PET-MAD-S 1.6+D3(BJ) (machine-learned potential) gives C4H8N2O4 [C2/m, No. 12] a unit cell volume (36 atoms) of 329.4 Å³.

r2SCAN predicts that Zr6FeTe2 [P-62m] has a volume of the conventional unit cell (9 atoms) of 192.2 Å³.

r2SCAN gives Nb5BeZn2 [I4/mcm, No. 140] a unit cell volume of 510.4 Å³, a number of formula units Z of 4 and a volume per atom of 15.95 Å³.

r2SCAN gives Pt2CuZn [I4/mmm, No. 139] a unit cell volume of 110.3 Å³ and a number of atoms in the cell of 8.

r2SCAN gives PtBe [Pm-3m, No. 221] a volume of the unit cell of 22.66 Å³ and a number of formula units Z of 1.

HSE06 predicts that ZnRh2In [Fm-3m, No. 225] has a conventional cell volume of 238.3 Å³, a number of atoms in the cell of 16 and a volume per atom of 14.90 Å³.

PET-OMat-S (machine-learned potential) gives BaNi2P4 [I4/mmm, No. 139] a cell volume V of 249.8 Å³ and a number of formula units Z of 2.

SevenNet-l3i5 (machine-learned potential) gives TaMo3 [Pmma, No. 51] a volume of the conventional unit cell (Z = 2) of 130.9 Å³.

HSE06+D3 gives tetragonal Heusler Rh2FeSn a conventional cell volume (Z = 2) of 114.8 Å³ and a volume per atom of 14.35 Å³.

r2SCAN+rVV10 gives MgC [P4/mmm, No. 123] a cell volume V (8 atoms) of 113.4 Å³.

revPBE gives fcc cobalt a volume of the conventional unit cell (4 atoms) of 44.63 Å³ and a volume per atom of 11.16 Å³.

r2SCAN+rVV10 predicts that PdIn7As8S32 [C2] has a conventional cell volume of 2404 Å³ and a number of atoms in the cell of 96.